Calculations on Ni2HfSc [Fm-3m] with r2SCAN yield a C_abs/V of a small sphere in water (400–700 nm) of 17 μm²/μm³ and a C_abs/V of a small sphere in water (700–1350 nm) of 11 μm²/μm³.
Calculations on Al4GaAg3 [Pmn21] with r2SCAN yield a C_abs/V of a small sphere in water (400–700 nm) of 7.9 μm²/μm³ and a C_abs/V of a small sphere in water (700–1350 nm) of 2.2 μm²/μm³.